DFT results

r2SCAN+rVV10 run on K₃Pr₂S₆Y (C2/m) finished: volume of the conventional unit cell = 651.1 Å³, number of formula units Z = 2
DFT (r2SCAN) run on AgAlTe₂ (P4̄m2) finished: volume of the conventional unit cell = 122.7 Å³, number of atoms in the cell = 4, volume per atom = 30.66 Å³
PET-MAD-S 1.6 (machine-learned potential) run on Ag₂AsClTl₂ (Pmn2₁) finished: volume of the conventional unit cell = 335.6 Å³, number of atoms in the cell = 12
PET-OMAD-S (machine-learned potential) run on Sc4InC2Pb (P-6m2) finished: volume of the conventional unit cell (Z = 1) = 146.1 Å³